Calculated properties

r2SCAN predicts that Mn24Co5 in P1 has a net magnetic moment of 0.0 μB/atom.
r2SCAN predicts that monoclinic Ca₂Pt₂Ga in No. 15 has a net magnetic moment of 0.0 μB/atom.
r2SCAN predicts that Sr4TiOsO8 in Cmmm has a net magnetic moment of 0.1 μB/atom.
SCAN+rVV10 predicts that tetragonal KMnCl₃ (101) in No. 127 (slab thickness = 8.1 Å) (remark: not the ground state) has a net magnetic moment of 1.0 μB/atom.